Computed values

Formula, Symmetry, Functional, Result
In2 Rb2 S1 Se3, Pm, DFT-PBEsol, volume of the unit cell 219.2 Å³; number of atoms in the cell 8
AgSnSb, F-43m, DFT-PBEsol, cell volume (12 atoms) 305.2 Å³
Al2 Cu1 Pd1, P-3m1, PET-OMAD-S (machine-learned potential), conventional cell volume 62.96 Å³; number of formula units Z 1; volume per atom 15.74 Å³
NaLaTi2O6, I-42m, DFT-PBEsol, unit cell volume (Z = 2) 227.8 Å³; volume per atom 11.39 Å³
YInAlN3, Imm2, PET-OMat-S (machine-learned potential), cell volume V 146.1 Å³; number of atoms in the cell 12
Hg1 La1 Rh1, Cmcm, DFT-r2SCAN, cell volume V (Z = 4) 282.5 Å³; volume per atom 23.54 Å³
Au4 Ge2 Hg1 S8 Zn1, Pm, PET-OMAD-S (machine-learned potential), unit cell volume 343.2 Å³; number of atoms in the cell 16
BaEu4Y4, I4/mmm, DFT-PBEsol, unit cell volume 624.5 Å³; number of atoms in the cell 18; volume per atom 34.69 Å³
Ba3 Ga2 Ge2, Immm, PET-OMat-S (machine-learned potential), cell volume 448.1 Å³; number of atoms in the cell 14; volume per atom 32.01 Å³
B2 ScRu, -, DFT-PBEsol, volume of the unit cell 31.84 Å³; number of formula units Z 1
Ca1 Cu2 Sr2, R-3m, r2SCAN+rVV10, "unit-cell volume (hexagonal axes, 15 atoms) 504.6 Å³"
NaLiFe2Bi2, P4mm, DFT-PBEsol, unit cell volume 128.4 Å³; number of formula units Z 1
Li2CdCrCl6, P1, r2SCAN+U, cell volume V (Z = 1) 211.4 Å³
Fe4 Ni1 Pd15, P4/mmm, DFT-r2SCAN, unit-cell volume 286.2 Å³; number of atoms in the cell 20
indium (In), I4/mmm, r2SCAN-L, unit cell volume 55.16 Å³; number of atoms in the cell 2; volume per atom 27.58 Å³
Br2 Cl2 Cs2 Cu1, I4/mmm, r2SCAN+rVV10, unit cell volume (14 atoms) 440.2 Å³
La1 Pd2 Ti4, Pmmn, DFT-r2SCAN, volume of the conventional unit cell (28 atoms) 546.8 Å³; volume per atom 19.53 Å³
ZrTaSnSe6, P3m1, vdW-DF2, unit cell volume (Z = 1) 251.3 Å³
Ga2 S1 Se1, P6_3mc, DFT-r2SCAN, cell volume 192.8 Å³; number of formula units Z 2
KGa2I3Br4, P1, r2SCAN+rVV10, volume of the conventional unit cell 361.0 Å³; number of atoms in the cell 10
B4 Hf1 Nb2, Immm, DFT-r2SCAN, volume of the unit cell (14 atoms) 150.5 Å³
Pb1 Sb2 Te4, R-3m, r2SCAN+rVV10, cell volume (hexagonal axes) 692.4 Å³; number of atoms in the cell 21
O7 Ta2 Zn2, C2/m, MACE-MPA-0 (machine-learned potential), unit-cell volume (Z = 2) 310.9 Å³
Mo2 V3, R-3m, SevenNet-l3i5 (machine-learned potential), unit cell volume (hexagonal axes) 213.8 Å³; number of formula units Z 3; volume per atom 14.25 Å³
Al6 Ba4 O12 Te1, I-43m, DFT-HSE06, unit-cell volume (46 atoms) 883.8 Å³; volume per atom 19.21 Å³
weberite-type Ag2Te2O7, -, DFT-r2SCAN, conventional cell volume (Z = 4) 563.2 Å³
BeZnSi2As4, Pc, DFT-r2SCAN, volume of the unit cell 323.5 Å³; number of atoms in the cell 16
L10 NiFe, P4/mmm, r2SCAN+rVV10, unit cell volume (2 atoms) 22.09 Å³
Bi1 K1 O2, R-3m, DFT-PBEsol, volume of the conventional unit cell (hexagonal axes) 206.3 Å³; number of formula units Z 3
Au10 Ge1 Sn1, P-1, DFT-r2SCAN, conventional cell volume 216.8 Å³; number of formula units Z 1; volume per atom 18.07 Å³
Al4 Ca2 Ga1 Pt3, P-4m2, DFT-r2SCAN, unit-cell volume (Z = 1) 188.4 Å³; volume per atom 18.84 Å³
Ba1 Cu1 Mg1 Te3, Cmcm, r2SCAN+rVV10, volume of the conventional unit cell (24 atoms) 693.8 Å³; volume per atom 28.91 Å³